Simulation summary

[PBEsol] PbPt2Hf (P4/mmm) (remark: doubtful: the cell and its end members may not have kept one structure): excess enthalpy over a mechanical mixture of Pm-3m Hf3Pb and Pm-3m Pt3Pb = -322.1 meV/atom